First-principles data

Q: What does r²SCAN give for TiWAs$_4$ in #8?
A: The stiffness coefficient c$_{46}$ is 12.8 GPa.

Task: estimate the r²SCAN result for Tl$_2$PbOsO$_6$ in #148 (remark: elastically unstable).
Answer: stiffness coefficient c$_{15}$ 15.7 GPa

Q: What does r²SCAN give for Ba5Al5Bi in P-6m2?
A: The stiffness coefficient c$_{11}$ is 62.2 GPa, the stiffness coefficient c$_{12}$ is 15.9 GPa, the stiffness coefficient c$_{13}$ is 14.3 GPa, the stiffness coefficient c$_{33}$ is 65.1 GPa and the stiffness coefficient c$_{44}$ is 17.6 GPa.

Task: estimate the r²SCAN result for agricolaite (K$_4$UO$_2$(CO$_3$)$_3$).
Answer: stiffness coefficient c$_{46}$ -5.8 GPa

Q: What does r²SCAN+rVV10 and r²SCAN give for ZnInAlSe$_4$ in #82?
A: The stiffness coefficient c$_{16}$ is -1.6 GPa.

Q: What does r²SCAN+rVV10 give for NdBr$_3$ in #63?
A: The stiffness coefficient c$_{44}$ is 8.1 GPa, the stiffness coefficient c$_{55}$ is 25.7 GPa and the stiffness coefficient c$_{66}$ is 12.4 GPa.

Task: estimate the r²SCAN+rVV10 result for LiSnI3 in Cmc21 (remark: elastically unstable).
Answer: stiffness coefficient c$_{11}$ 24.4 GPa, stiffness coefficient c$_{12}$ 9.5 GPa, stiffness coefficient c$_{13}$ 11.8 GPa, stiffness coefficient c$_{22}$ 18.6 GPa, stiffness coefficient c$_{23}$ 10.2 GPa and stiffness coefficient c$_{33}$ 23.5 GPa

Task: estimate the r²SCAN+U result for CaLaTi$_2$O$_6$ in #7.
Answer: stiffness coefficient c$_{11}$ 292 GPa, stiffness coefficient c$_{12}$ 141 GPa, stiffness coefficient c$_{13}$ 134 GPa, stiffness coefficient c$_{22}$ 278 GPa, stiffness coefficient c$_{23}$ 110 GPa and stiffness coefficient c$_{33}$ 283 GPa

Q: What does r²SCAN give for BaPd$_2$Zn$_2$ in #70?
A: The stiffness coefficient c$_{44}$ is 20.4 GPa and the stiffness coefficient c$_{55}$ is 19.6 GPa.

Q: What does r²SCAN+rVV10 give for Cu(O2)F2 in C2/m?
A: The stiffness coefficient c$_{44}$ is 4.0 GPa, the stiffness coefficient c$_{55}$ is 10.9 GPa, the stiffness coefficient c$_{66}$ is 16.1 GPa, the stiffness coefficient c$_{15}$ is 2.6 GPa, the stiffness coefficient c$_{25}$ is -1.3 GPa and the stiffness coefficient c$_{35}$ is 4.6 GPa.

Task: estimate the r²SCAN+rVV10 result for ordered La$_2$BiTe$_{0.5}$Se$_{0.5}$ in #10.
Answer: stiffness coefficient c$_{44}$ 51.1 GPa, stiffness coefficient c$_{55}$ 50.4 GPa, stiffness coefficient c$_{66}$ 34.7 GPa, stiffness coefficient c$_{15}$ -23.7 GPa, stiffness coefficient c$_{25}$ 22.4 GPa and stiffness coefficient c$_{35}$ 0.0 GPa

Q: What does r²SCAN+rVV10 and r²SCAN give for AgCuZnSiTe$_4$ in #82?
A: The stiffness coefficient c$_{11}$ is 73.2 GPa, the stiffness coefficient c$_{12}$ is 45.3 GPa, the stiffness coefficient c$_{13}$ is 46.4 GPa, the stiffness coefficient c$_{33}$ is 73.5 GPa, the stiffness coefficient c$_{44}$ is 28.8 GPa and the stiffness coefficient c$_{66}$ is 28.0 GPa.